{"compound": "GaSe", "space_group": "P63/mmc", "method": "rev-vdW-DF2", "cell volume V [Å³]": 86.34, "number of formula units Z": 2}
{"compound": "Sc2ZrPdCu2Al3", "space_group": "Amm2", "method": "HSE06", "remark": "doubtful: it relaxed to a cell whose proportions differ from the given one's by over 8%", "unit cell volume (18 atoms) [Å³]": 307.1, "volume per atom [Å³]": 17.06}
{"compound": "AlAs", "space_group": "P42/mnm", "method": "sX-LDA", "unit cell volume (Z = 4) [Å³]": 183.3}
{"compound": "Hf-Ni-Ga compound Hf2NiGa", "space_group": "P4/mmm", "method": "r2SCAN+rVV10", "unit-cell volume (Z = 1) [Å³]": 66.49}
{"compound": "C4H16N2O8S2Zn", "space_group": "C2/m", "method": "r2SCAN+rVV10", "cell volume V (132 atoms) [Å³]": 1203, "volume per atom [Å³]": 9.110}
{"compound": "calcium nickel boride (CaNi4B)", "space_group": "P6/mmm", "method": "r²SCAN", "conventional cell volume [Å³]": 146.4, "number of formula units Z": 2, "volume per atom [Å³]": 12.20}
{"compound": "calcium mercury oxide (Ca4HgO5)", "space_group": "I4/m", "method": "r²SCAN", "conventional cell volume [Å³]": 277.3, "number of atoms in the cell": 20}
{"compound": "silver ruthenium silicide (AgRu3Si2)", "space_group": "P6/mmm", "method": "PBEsol", "conventional cell volume [Å³]": 92.05, "number of formula units Z": 1, "volume per atom [Å³]": 15.34}
{"compound": "Ga2SiTe", "space_group": "I-42d", "method": "HSEsol", "volume of the unit cell [Å³]": 404.2, "number of atoms in the cell": 16, "volume per atom [Å³]": 25.26}
{"compound": "rock-salt ZnO", "space_group": "Fm-3m", "method": "rigid-ion Morse (force field)", "unit cell volume (Z = 4) [Å³]": 72.43}
{"compound": "AgZn4As3", "space_group": "R-3m", "method": "r²SCAN", "cell volume (hexagonal axes, 24 atoms) [Å³]": 468.5}
{"compound": "Mo2Rh6Pt", "space_group": "C2/m", "method": "r²SCAN", "unit cell volume [Å³]": 255.6, "number of formula units Z": 2, "volume per atom [Å³]": 14.20}